compound, space group, method, result
Ba2In6Ga3, P-62m, DFT (r2SCAN), shortest In–Ga distance 2.79 Å; shortest Ba–In distance 3.49 Å
Ca2Co3Ga9, "C2/c, #15", DFT (r2SCAN), shortest Co–Ga distance 2.47 Å; shortest Ca–Ga distance 2.96 Å
Fr2PtI6, "Fm-3m, #225", r²SCAN+rVV10, shortest Pt–I distance 2.70 Å; shortest Fr–I distance 4.04 Å
SrPd3AgIn, P-6m2, DFT (r2SCAN), shortest Pd–Ag distance 2.71 Å; shortest Pd–In distance 2.72 Å; shortest Sr–In distance 3.32 Å
CdCoPuO6, "P-31c, #163", r²SCAN+U, shortest Co–O distance 1.91 Å; shortest Pu–O distance 2.00 Å; shortest Cd–O distance 2.29 Å
Pt7SnSb2, I4/mmm, DFT (r2SCAN), shortest Pt–Sb distance 2.68 Å; shortest Pt–Sn distance 2.81 Å
C11H13N5O5, "P1, #1", r²SCAN+rVV10, shortest H–O distance 0.98 Å; shortest H–N distance 1.02 Å; shortest C–H distance 1.08 Å; shortest C–O distance 1.23 Å; shortest C–N distance 1.30 Å; first-neighbor distance r(C–C) 1.40 Å
YRh2Ir3, "P6/mmm, #191", DFT (r2SCAN), first-neighbor distance r(Ir–Ir) 2.61 Å; shortest Rh–Ir distance 2.63 Å; shortest Y–Rh distance 3.01 Å
Na4SrAs2, R-3m, r²SCAN+rVV10, shortest Na–As distance 2.85 Å; shortest Sr–As distance 3.41 Å
Ra4RhCl4, "C2/m, #12", r²SCAN+rVV10, shortest Ra–Rh distance 2.91 Å; shortest Ra–Cl distance 3.19 Å
perovskite PrMnO3, -, DFT (r2SCAN), shortest Mn–O distance 1.98 Å; shortest Pr–O distance 2.40 Å
ScIr2Ga2, "P4/mbm, #127", DFT (r2SCAN), shortest Ir–Ga distance 2.53 Å; first-neighbor distance r(Sc–Sc) 2.86 Å
La5Cu2, "C2/c, #15", DFT (r2SCAN), shortest La–Cu distance 2.93 Å
KHgCo2Cl8, "P-1, #2", r²SCAN+U+rVV10, shortest Co–Cl distance 2.20 Å; shortest Hg–Cl distance 2.61 Å; shortest K–Cl distance 3.40 Å
Pd5SnAs, "P4/mmm, #123", DFT (r2SCAN), shortest Pd–As distance 2.51 Å; shortest Pd–Sn distance 2.85 Å
NH4N5 (ammonium pentazolate), "Pcca, #54", r²SCAN+rVV10, shortest N–H distance 1.03 Å; first-neighbor distance r(N–N) 1.31 Å
La2MgAg3Al4, P-4m2, DFT (r2SCAN), shortest Ag–Al distance 2.55 Å; shortest Mg–Al distance 2.75 Å; shortest La–Al distance 3.37 Å
C8H6N2S6, "P21/c, #14", r²SCAN+rVV10, shortest C–H distance 1.09 Å; shortest C–N distance 1.37 Å; first-neighbor distance r(C–C) 1.38 Å; shortest C–S distance 1.64 Å
Mn2(PO4)(P2O7), "P-1, #2", r²SCAN+U, shortest P–O distance 1.49 Å; shortest Mn–O distance 1.81 Å
CaRu2O6, P-31m, DFT (r2SCAN), shortest Ru–O distance 1.94 Å; shortest Ca–O distance 2.38 Å
Sr4GaP, "Cmmm, #65", DFT (r2SCAN), shortest Sr–P distance 3.03 Å; shortest Sr–Ga distance 3.19 Å
CuC5NH3I4, "P-1, #2", r²SCAN+rVV10, shortest C–H distance 1.08 Å; shortest C–N distance 1.34 Å; first-neighbor distance r(C–C) 1.39 Å; shortest Cu–N distance 2.02 Å; shortest C–I distance 2.09 Å; shortest Cu–I distance 2.58 Å
LaRhPdIn, P-6m2, DFT (r2SCAN), shortest Rh–In distance 2.72 Å; shortest Pd–In distance 2.78 Å; shortest La–Rh distance 2.99 Å; shortest La–Pd distance 3.10 Å
Mg3Ni7B2, "R-3m, #166", DFT (r2SCAN), shortest Ni–B distance 1.97 Å; first-neighbor distance r(Ni–Ni) 2.43 Å; shortest Mg–Ni distance 2.81 Å